Simulation summary

r²SCAN+rVV10 shifted to the HSE06 gap run on BeLuRbSe3 (Cmcm) finished: onset of direct absorption at 1 per μm = 3.11 eV, calculated onset above band gap = 0.15 eV, onset of direct absorption at 10 per μm = 3.87 eV, direct absorption at 589 nm = 0.00 per μm, efficiency of an ideal solar cell 0.5 μm thick by direct absorption = 3.1 %
r²SCAN shifted to the HSE06 gap run on Li4PdHfO6 (C2) finished: onset of direct absorption at 1 per μm = 3.79 eV, calculated onset above band gap = 0.24 eV, onset of direct absorption at 10 per μm = 3.95 eV, direct absorption at 589 nm = 0.00 per μm, efficiency of an ideal solar cell 0.5 μm thick by direct absorption = 0.3 %
r²SCAN+rVV10 shifted to the HSE06 gap run on LuSAt (Pmmn) finished: onset of direct absorption at 1 per μm = 3.30 eV, calculated onset above band gap = 0.32 eV, onset of direct absorption at 10 per μm = 3.61 eV, direct absorption at 589 nm = 0.00 per μm, efficiency of an ideal solar cell 0.5 μm thick by direct absorption = 2.4 %
r²SCAN shifted to the HSE06 gap run on Cr2TbKO8 (P212121) (remark: 4f levels left out) finished: onset of direct absorption at 1 per μm = 4.16 eV, calculated onset above band gap = 0.03 eV, onset of direct absorption at 10 per μm = 4.24 eV, direct absorption at 589 nm = 0.00 per μm, efficiency of an ideal solar cell 0.5 μm thick by direct absorption = 0.0 %
r²SCAN shifted to the HSE06 gap run on Ti2CaBa3O8 (P-3m1) finished: onset of direct absorption at 1 per μm = 5.97 eV, calculated onset above band gap = 0.04 eV, onset of direct absorption at 10 per μm = 6.15 eV, direct absorption at 589 nm = 0.00 per μm, efficiency of an ideal solar cell 0.5 μm thick by direct absorption = 0.0 %
r²SCAN shifted to the HSE06 gap run on W3PuK2O12 (R-3m) finished: onset of direct absorption at 1 per μm = 2.79 eV, calculated onset above band gap = 0.09 eV, onset of direct absorption at 10 per μm = 2.84 eV, direct absorption at 589 nm = 0.00 per μm, efficiency of an ideal solar cell 0.5 μm thick by direct absorption = 6.0 %
r²SCAN+rVV10 shifted to the HSE06 gap run on C5H8N4OS (P21/c) finished: onset of direct absorption at 1 per μm = 4.47 eV, calculated onset above band gap = 0.01 eV, onset of direct absorption at 10 per μm = 4.51 eV, direct absorption at 589 nm = 0.00 per μm, efficiency of an ideal solar cell 0.5 μm thick by direct absorption = 0.0 %
r²SCAN+rVV10 shifted to the HSE06 gap run on CsBCl3 (Pnnm) finished: onset of direct absorption at 1 per μm = 6.29 eV, calculated onset above band gap = 0.09 eV, onset of direct absorption at 10 per μm = 6.48 eV, direct absorption at 589 nm = 0.00 per μm, efficiency of an ideal solar cell 0.5 μm thick by direct absorption = 0.0 %
r²SCAN+rVV10 shifted to the HSE06 gap run on Cs4SeF2 (Cmcm) finished: onset of direct absorption at 1 per μm = 3.25 eV, calculated onset above band gap = 0.30 eV, onset of direct absorption at 10 per μm = 3.88 eV, direct absorption at 589 nm = 0.00 per μm, efficiency of an ideal solar cell 0.5 μm thick by direct absorption = 3.2 %
r²SCAN shifted to the HSE06 gap run on TaCu3Se2S2 (Cmm2) finished: onset of direct absorption at 1 per μm = 3.20 eV, calculated onset above band gap = 0.60 eV, onset of direct absorption at 10 per μm = 3.35 eV, direct absorption at 589 nm = 0.00 per μm, efficiency of an ideal solar cell 0.5 μm thick by direct absorption = 2.3 %
r²SCAN shifted to the HSE06 gap run on TlSb4F13 (I-4) finished: onset of direct absorption at 1 per μm = 6.30 eV, calculated onset above band gap = 0.27 eV, onset of direct absorption at 10 per μm = 6.34 eV, direct absorption at 589 nm = 0.00 per μm, efficiency of an ideal solar cell 0.5 μm thick by direct absorption = 0.0 %
r²SCAN+U shifted to the HSE06 gap run on GaCoLiF6 (P42nm) finished: onset of direct absorption at 1 per μm = 7.19 eV, calculated onset above band gap = 1.90 eV, onset of direct absorption at 10 per μm = 7.99 eV, direct absorption at 589 nm = 0.00 per μm, efficiency of an ideal solar cell 0.5 μm thick by direct absorption = 0.0 %
r²SCAN+rVV10 shifted to the HSE06 gap run on ScRbCl4 (Pbcn) finished: onset of direct absorption at 1 per μm = 5.70 eV, calculated onset above band gap = 0.10 eV, onset of direct absorption at 10 per μm = 5.77 eV, direct absorption at 589 nm = 0.00 per μm, efficiency of an ideal solar cell 0.5 μm thick by direct absorption = 0.0 %
r²SCAN+U+rVV10 shifted to the HSE06 gap run on CrCl3·6H2O (R-3c) finished: onset of direct absorption at 1 per μm = 5.22 eV, calculated onset above band gap = 0.18 eV, onset of direct absorption at 10 per μm = 5.90 eV, direct absorption at 589 nm = 0.00 per μm, efficiency of an ideal solar cell 0.5 μm thick by direct absorption = 0.0 %
r²SCAN shifted to the HSE06 gap run on Pb5Zr4TiO15 (P1) finished: onset of direct absorption at 1 per μm = 4.10 eV, calculated onset above band gap = 0.18 eV, onset of direct absorption at 10 per μm = 4.50 eV, direct absorption at 589 nm = 0.00 per μm, efficiency of an ideal solar cell 0.5 μm thick by direct absorption = 0.0 %
r²SCAN shifted to the HSE06 gap run on PaEuO4 (R-3m) finished: onset of direct absorption at 1 per μm = 4.03 eV, calculated onset above band gap = 0.25 eV, onset of direct absorption at 10 per μm = 5.30 eV, direct absorption at 589 nm = 0.00 per μm, efficiency of an ideal solar cell 0.5 μm thick by direct absorption = 0.0 %